[r²SCAN+rVV10] tetragonal Ca8FeBi3ON2 (P4/mmm, no. 123) (remark: the magnetic order is undecided): magnetization M = 0.0 μB per atom
[r²SCAN+U+rVV10] monoclinic NaFe2Cl6 (C2, no. 5): magnetization M = 0.0 μB per atom
[DFT (PBEsol)] trigonal Y10TiB16O3 (P-3m1, no. 164): magnetization M = 0.0 μB per atom
[HSE06 hybrid DFT] hexagonal CrSn2 (P6222, no. 180), -0.75% biaxial strain in the (0001) plane: magnetization M = 1.2 μB per atom